Calculations on Cu on Zn's site in stannite Cu2ZnSiTe4 (space group I-42m) (in the growth that favours it most) with r2SCAN+rVV10 with HSE06 band edges yield a formation energy ΔE_f with the Fermi level at the center of the bandgap of -0.18 eV.